First-principles data

Calculations on CrN<sub>2</sub>Ta<sub>2</sub>W in P4mm with PBEsol+DMFT yield an electronic heat capacity coefficient γ of 4.086 mJ/(mol K²).

With DFT (r2SCAN), we obtain for O<sub>2</sub>Sc<sub>2</sub>Se in P-3m1 an entropy at 298.15 K of 104.10 J/(mol K).

Calculations on AuBiCaSr in F-43m with r2SCAN+rVV10 yield an isochoric heat capacity (50 K) of 61.6 J/(mol K), an isochoric heat capacity (100 K) of 85.6 J/(mol K), an isochoric heat capacity (200 K) of 95.6 J/(mol K), an isochoric heat capacity (298 K) of 98.0 J/(mol K), an isochoric heat capacity (600 K) of 99.2 J/(mol K) and an isochoric heat capacity (1000 K) of 99.6 J/(mol K).

Calculations on NbSnS2Se2 in P-3m1 with PBEsol+DMFT yield an electronic heat capacity coefficient γ of 7.632 mJ/(mol K²).

With a learned potential, harmonic, at constant volume, on a structure that the potential relaxed and DFT didn't, we obtain for Be<sub>4</sub>F<sub>16</sub>Li<sub>7</sub>Na in P2/m (element: Li) a harmonic heat capacity at 298 K by a learned potential of 521 J/(mol K).

Calculations on Ba2SiSe2S2 in P21/m with r2SCAN+rVV10 yield a vibrational entropy (50 K) of 44.1 J/(mol K), a vibrational entropy (100 K) of 108.5 J/(mol K), a vibrational entropy (200 K) of 199.5 J/(mol K), a vibrational entropy (298 K) of 261.1 J/(mol K), a vibrational entropy (600 K) of 377.3 J/(mol K) and a vibrational entropy (1000 K) of 465.5 J/(mol K).

With PBEsol+DMFT, we obtain for NbPt<sub>2</sub>S<sub>3</sub>Te<sub>3</sub> in Cm an electronic heat capacity coefficient γ of 17.289 mJ/(mol K²).

With DFT (r2SCAN), we obtain for Cu<sub>5</sub>InZn<sub>7</sub> in Imm2 an energy above hull of 67 meV/atom, a cohesive energy of 2.53 eV/atom, a states at Fermi level of 0.16 per eV per atom, an unenhanced Sommerfeld coefficient of 4.8 mJ/(mol K²) and a density of 8.22 g/cm³.

Calculations on Th3P4-type Nd<sub>3</sub>S<sub>4</sub> with DFT (r2SCAN) yield an energy above hull of 39 meV/atom, a states at Fermi level of 0.69 per eV per atom, an unenhanced Sommerfeld coefficient of 11.34 mJ/(mol K²) and a density of 5.88 g/cm³. In experiments on Nd3S4 (I-43d), the density is 6.02 g/cm³ (x-ray).

Calculations on AlAu<sub>2</sub>CaGa in P4/nmm with DFT (r2SCAN) yield an energy above hull of 0.0 meV/atom, a cohesive energy of 3.73 eV/atom, a states at Fermi level of 0.39 per eV per atom, an unenhanced Sommerfeld coefficient of 4.60 mJ/(mol K²), a density of 8.74 g/cm³ and a formation energy with spin-orbit coupling of -0.682 eV/atom.

With DFT (r2SCAN), we obtain for FeGe<sub>3</sub>V<sub>4</sub> in I4/mcm an energy above hull of 0.0 meV/atom, a cohesive energy of 4.72 eV/atom, a states at Fermi level of 0.38 per eV per atom, an unenhanced Sommerfeld coefficient of 7.04 mJ/(mol K²) and a density of 7.16 g/cm³.

Calculations on NbW5 in C2/m with PBEsol+DMFT yield an electronic heat capacity coefficient γ of 5.970 mJ/(mol K²).

Calculations on MgZnMnO4 in Imma with r2SCAN+U yield an isochoric heat capacity (50 K) of 9.8 J/(mol K), an isochoric heat capacity (100 K) of 37.1 J/(mol K), an isochoric heat capacity (200 K) of 93.1 J/(mol K), an isochoric heat capacity (298 K) of 126.0 J/(mol K), an isochoric heat capacity (600 K) of 159.6 J/(mol K) and an isochoric heat capacity (1000 K) of 168.7 J/(mol K).

With PBEsol+DMFT, we obtain for Ge<sub>2</sub>Nb<sub>2</sub>W in P4/mbm an electronic heat capacity coefficient γ of 7.650 mJ/(mol K²).

With r2SCAN+U, we obtain for Ca<sub>2</sub>Cr<sub>2</sub>O<sub>7</sub> in P-1 a vibrational entropy (50 K) of 13 J/(mol K), a vibrational entropy (100 K) of 53 J/(mol K), a vibrational entropy (200 K) of 143 J/(mol K), a vibrational entropy (298 K) of 218 J/(mol K), a vibrational entropy (600 K) of 380 J/(mol K) and a vibrational entropy (1000 K) of 513 J/(mol K).

With PBEsol+DMFT, we obtain for the (001) surface of Ru2CoAl2 in I4/mmm (14.0 Å film) an electronic heat capacity coefficient γ of 60.10 mJ/(mol K²).

Calculations on Zn8Sb in I4/mmm with DFT (r2SCAN) yield an energy above hull of 138 meV/atom, a cohesive energy of 1.47 eV/atom, a states at Fermi level of 0.30 per eV per atom, an unenhanced Sommerfeld coefficient of 6.30 mJ/(mol K²), a density of 7.37 g/cm³ and a formation energy with spin-orbit coupling of 0.123 eV/atom.

Calculations on SiZnZr in P-6m2 with DFT (r2SCAN) yield an energy above hull of 63 meV/atom, a cohesive energy of 4.53 eV/atom, a states at Fermi level of 0.13 per eV per atom, an unenhanced Sommerfeld coefficient of 0.90 mJ/(mol K²) and a density of 6.16 g/cm³.

With r2SCAN+rVV10, we obtain for Rb3Ce2ThSe6 in C2/m an energy above hull of 16 meV/atom, a cohesive energy of 4.75 eV/atom, a states at Fermi level of 0.69 per eV per atom, an unenhanced Sommerfeld coefficient of 19.6 mJ/(mol K²), a density of 5.28 g/cm³ and a formation energy with spin-orbit coupling of -1.933 eV/atom.

Calculations on Ga<sub>3</sub>Ge<sub>2</sub>RuZr<sub>3</sub> in P-62m with DFT (r2SCAN) yield an energy above hull of 86 meV/atom, a cohesive energy of 5.04 eV/atom, a states at Fermi level of 0.59 per eV per atom, an unenhanced Sommerfeld coefficient of 12.51 mJ/(mol K²) and a density of 7.77 g/cm³.

Calculations on Al<sub>6</sub>PtTh in P4/mmm (element: Al) with r2SCAN, harmonic, at constant volume yield a harmonic heat capacity at 298 K by r2SCAN of 177.6 J/(mol K).

With DFT (r2SCAN), we obtain for Ag<sub>2</sub>F<sub>8</sub>RuSr in P2/m a vibrational entropy (50 K) of 48 J/(mol K), a vibrational entropy (100 K) of 127 J/(mol K), a vibrational entropy (200 K) of 262 J/(mol K), a vibrational entropy (298 K) of 360 J/(mol K), a vibrational entropy (600 K) of 554 J/(mol K) and a vibrational entropy (1000 K) of 703 J/(mol K).

Calculations on InPd in P6/mmm with PBEsol+DMFT yield an electronic heat capacity coefficient γ of 2.776 mJ/(mol K²).

Calculations on Cu<sub>2</sub>Ga<sub>4</sub>La<sub>3</sub> in Cm with DFT (r2SCAN) yield an energy above hull of 30 meV/atom, a cohesive energy of 4.02 eV/atom, a states at Fermi level of 0.47 per eV per atom, an unenhanced Sommerfeld coefficient of 9.99 mJ/(mol K²) and a density of 6.93 g/cm³.

Calculations on a-AsSbTeSe (atomic ratio As:Sb:Te:Se = 5:25:45:25) with r2SCAN+rVV10 (remark: a learned potential made the glass) yield a vibrational entropy at 300 K of 5.83 k_B per atom and a zero-point energy of 18.9 meV/atom.

Calculations on CuGaBrCl3 in P1 with r2SCAN+rVV10 yield a vibrational entropy (50 K) of 42.6 J/(mol K), a vibrational entropy (100 K) of 97.2 J/(mol K), a vibrational entropy (200 K) of 177.6 J/(mol K), a vibrational entropy (298 K) of 231.6 J/(mol K), a vibrational entropy (600 K) of 332.4 J/(mol K) and a vibrational entropy (1000 K) of 408.0 J/(mol K).

Calculations on RhSe<sub>4</sub>Y<sub>5</sub> in I4/mmm with DFT (r2SCAN) yield an energy above hull of 49 meV/atom, a cohesive energy of 5.38 eV/atom, a states at Fermi level of 0.45 per eV per atom, an unenhanced Sommerfeld coefficient of 10.6 mJ/(mol K²) and a density of 5.98 g/cm³.

With DFT (r2SCAN), we obtain for CuMg<sub>23</sub>Y<sub>6</sub> in Fm-3m an energy above hull of 7 meV/atom, a cohesive energy of 2.35 eV/atom, a states at Fermi level of 0.75 per eV per atom, an unenhanced Sommerfeld coefficient of 53.1 mJ/(mol K²) and a density of 2.63 g/cm³.

With first-order quasi-harmonic phonons in HSE06 (with r2SCAN's k-mesh correction), we obtain for hafnium oxide (HfO2) in Pbcn a mean linear thermal expansion at 300 K by HSE06 of 2.7 10⁻⁶/K, a mean linear thermal expansion from 300 to 1000 K by HSE06 of 3.8 10⁻⁶/K, a mean Grüneisen parameter at 300 K by HSE06 of 0.61, a thermal pressure coefficient at 300 K by HSE06 of 1.56 MPa/K, a Reuss bulk modulus at 300 K by HSE06 of 190.5 GPa and a heat capacity at constant pressure at 300 K by HSE06 of 57.6 J/(mol K). Experiment gives HfO2 (PbCl2 type, Pnma) a bulk modulus of 340 GPa. Experiment gives HfO2 (monoclinic, P21/c) a linear thermal expansion coefficient of 6.3 10⁻⁶/K (298 to 1773 K). Experiment gives HfO2 (phase not stated) a heat capacity of 60.3 J/(mol K) (298 K).

Calculations on Sc4As3S in Cmmm with DFT (r2SCAN) yield an energy above hull of 3 meV/atom, a cohesive energy of 5.21 eV/atom, a states at Fermi level of 0.23 per eV per atom, an unenhanced Sommerfeld coefficient of 4.40 mJ/(mol K²) and a density of 4.57 g/cm³.

With r2SCAN+rVV10, we obtain for a-Lu<sub>16.7</sub>Ta<sub>16.7</sub>O<sub>66.7</sub> (remark: a learned potential made the glass) a vibrational entropy at 300 K of 2.61 k_B per atom and a zero-point energy of 66.5 meV/atom.

With r2SCAN+rVV10, we obtain for Ce<sub>2</sub>K<sub>3</sub>PaSe<sub>6</sub> in C2/m an energy above hull of 19 meV/atom, a cohesive energy of 4.74 eV/atom, a states at Fermi level of 0.52 per eV per atom, an unenhanced Sommerfeld coefficient of 14.6 mJ/(mol K²), a density of 4.97 g/cm³ and a formation energy with spin-orbit coupling of -1.857 eV/atom.